orthorhombic manganese aluminum germanide Mn5AlGe2 (No. 63); DFT-r2SCAN; net moment 1.94 μB per atom
tetragonal strontium manganese antimonide SrMn2Sb2 (No. 109); DFT-HSE06; net moment 0.00 μB per atom